Pb$_3$SnS$_2$Se$_2$ (space group Cmmm, no. 65); DFT-PBEsol; volume: 26.5 Å³ per atom
CeAuCd (space group P-62m); DFT-r2SCAN; Drude plasma energy ħΩ_p: 3.41 eV; root-mean-square Fermi velocity: 3.66 ×10⁵ m/s; ρ·λ: 16.9 ×10⁻¹⁶ Ω m²; minimum plasma energy ħω_p: 3.09 eV; highest plasma frequency ω$_p$ in any direction: 3.99 eV; figure of merit ρλ along the optimal transport axis: 11.8 ×10⁻¹⁶ Ω m²
FrSb$_2$S$_4$ (space group P$\bar{1}$, no. 2); r2SCAN+rVV10; conduction-band effective mass: 0.60 m₀
CsTlBr$_3$ (space group R$\bar{3}$, no. 148); r2SCAN+rVV10 shifted to the HSE06 gap; calculated offset of the absorption onset above the band gap: 0.61 eV; E$_{onset}$ (direct absorption, α = 10/μm): 1.65 eV; direct optical absorption coefficient α at λ = 589 nm: 17 per μm; maximum theoretical PV efficiency for a 0.5-micrometer-thick absorber (direct absorption only): 16.2 %
K3TeF (space group Pm-3m); r2SCAN with spin–orbit coupling; spin-orbit split-off energy: 0.70 eV; spin-orbit-induced spin splitting in the valence band: 0.00 meV; linear-in-k valence-band spin-splitting parameter: 0.00 eV Å; SOC-induced conduction-band spin splitting: 0.00 meV; spin-splitting strength α in the conduction band: 0.00 eV Å
perovskite barium zirconium sulfide; B3LYP; high-frequency dielectric constant: 7.35
walstromite (BaCa$_2$Si$_3$O$_9$), P-on-Si substitution, site 2i at 0.23 0.74 0.48, in the growth that favours it most; r2SCAN with HSE06 band edges; formation energy E$_f$ of the defect with charge +1 for a Fermi level at the top of the valence band: -2.98 eV; formation energy E$_f$ of the defect with charge -1 for a Fermi level at the top of the valence band: 6.42 eV
Mg$_3$Rh$_2$Ag$_3$ (space group P$\bar{6}$2m, no. 189); DFT-r2SCAN; first-neighbor distance r(Mg–Rh): 2.64 Å; first-neighbor distance r(Rh–Ag): 2.79 Å
amorphous H39Si22N21C18 at 2.007 g/cm³; r2SCAN+rVV10 (remark: a learned potential made the glass); electronic dielectric constant: 3.71; relative permittivity ε$_r$ (static): 5.75
SrPb$_3$Ti$_4$O$_{12}$ (space group Amm2, no. 38); MACE-MPA-0+D3(BJ) (machine-learned potential); lowest q = 0 optical phonon frequency ν$_{opt}$ (minus sign if imaginary): 50.07 cm-1
BaGa$_3$Al$_4$ (space group P4/mmm, no. 123), Ca-on-Ba substitution, 1 in 4; HSE12; density of states within about 0.4 eV of the Fermi energy: 0.204 states/eV per atom
Y$_2$Pd$_3$Au$_2$ (space group C2/m, no. 12); DFT-r2SCAN; D(E$_F$): 0.34 per eV per atom
CaTa$_2$O(P$_4$O$_{13}$)(P$_2$O$_7$) (space group C2/m, no. 12), Cl-on-O substitution, site 4i at 0.28 0 0.46; r2SCAN with HSE06 band edges (remark: further charges may be stable); (0/+) level relative to the valence band maximum: 3.64 eV; donor ionization energy (0/+): 1.18 eV
barium monoferrite (space group Cmc2$_1$, no. 36); r2SCAN+U; mean CLTE (100 K): 6.0 ppm/K; mean CLTE (200 K): 8.3 ppm/K; mean CLTE (300 K): 9.4 ppm/K; mean CLTE (400 K): 10.1 ppm/K; mean CLTE (500 K): 10.4 ppm/K; mean CLTE (700 K): 10.7 ppm/K
Hf$_{0.66}$Ba$_{0.18}$Al$_{0.16}$O$_{1.74}$ glass; r2SCAN+rVV10 (remark: a learned potential made the glass); Cahill-Pohl lower limit to the thermal conductivity at 300 K: 0.82 W/m·K; high-temperature minimum thermal conductivity (Cahill model): 0.89 W/m·K; longitudinal acoustic velocity: 4.46 km/s; transverse sound velocity: 2.37 km/s
Ru$_2$MnGa (space group P4/mmm, no. 123); DFT-r2SCAN; CIE 1976 lightness: 76; redness (a*): 2; b* value: -2; C*: 2
La2PdCuO6 (space group R-3); SOGGA; calculated E$_g$: 0.00 eV
WS$_2$(0001)/La$_2$O$_2$S(0001) heterojunction; r2SCAN+rVV10 with HSE06 band edges; valence-band edge of WS$_2$ above that of La$_2$O$_2$S: 0.518 eV; conduction-band edge of WS$_2$ above that of La$_2$O$_2$S: -2.06 eV
Ba$_3$La$_4$O$_9$ (space group R32, no. 155); r2SCAN+D3(BJ); formation enthalpy: -3.33 eV atom⁻¹
TiCuAl$_2$ (space group P4/mmm, no. 123); r2SCAN with the coupling to phonons; Sommerfeld constant from r2SCAN with any spin-orbit coupling correction included: 4.73 mJ/(mol K²)
Fe4Al (space group I4/m); DFT-r2SCAN; magnetic polarization J: 1.95 T; electron spin polarisation at ε$_F$: -49 %
CsReF$_6$ (space group R$\bar{3}$, no. 148); DFT-r2SCAN; effective mass of holes in the a–b plane: 44 m₀; c-axis hole effective mass: 44 m₀
CuGe$_2$As$_3$ (space group Imm2, no. 44); DFT-r2SCAN; Cu-3d N(E$_F$) per eV per Cu atom: 0.065; Ge-4s N(E$_F$) per eV per Ge atom: 0.024; Ge-4p N(E$_F$) per eV per Ge atom: 0.025; As-4s N(E$_F$) per eV per As atom: 0.011; As-4p N(E$_F$) per eV per As atom: 0.094
Ti$_4$CoPd$_3$ (space group P4/mmm, no. 123); DFT-r2SCAN; zz component of the Co electric-field-gradient tensor in its principal axis system: 0.99 ×10²¹ V/m²; EFG asymmetry parameter η at the Co site: 0.00; unsigned quadrupole coupling constant (QCC) of Co: 10.1 MHz; frequency of the uppermost Co NQR line: 2.16 MHz